| compound | space group | case | functional | remark | result |
|---|---|---|---|---|---|
| hexagonal Hf(0001)/rhombohedral Al2O3(0001) junction | - | - | r²SCAN+rVV10 | this method failed a lab check: work of separation | work of separation 1.73 J/m² |
| ScMn6Al6 | Imm2 | - | r²SCAN | - | largest spin moment within a sphere 3.03 μB; best other order less best altermagnet -41 meV per magnetic atom |
| AlMgCaBa | F-43m | - | r²SCAN | - | interband ε2 (0.5 eV) 46; interband ε2 (0.75 eV) 28; interband ε2 (1 eV) 23; interband ε2 (1.25 eV) 18; interband ε2 (1.5 eV) 20; interband ε2 (2 eV) 19 |
| Zn4Au | I4/mmm | - | r²SCAN | - | volume 15.0 Å³ per atom |
| NiCr2In3O6 | C2/m | - | vdW-DF-cx | not the ground state; doubtful: it includes the strain energy of another functional's geometry | formation energy -1.48 eV per atom |
| NiGe2 (nickel digermanide) | Cmce | (221) surface, spin polarisation off | r²SCAN | - | surface energy 0.89 J/m² |
| La3Si3Cl2 | C2/m | - | r²SCAN+rVV10 | - | bulk modulus 66 GPa |
| Ni8GeAs2 | C2/m | - | r²SCAN | - | resistivity times mean free path along worst axis 16.9 ×10⁻¹⁶ Ω m² |